In the lab, unstrained LaTaN2O (phase not stated) shows an optical gap of 2.0 eV (powder, diffuse reflectance onset). With GGA-PBEsol, we obtain for LaTaN2O in Fmmm (+3% uniaxial strain along [100], other dimensions held) a computed E_g of 0.5 eV.

With HSEsol, we obtain for IrNi5 in P-62m, #189 (at 4 GPa) a computed E_g of 0.0 eV.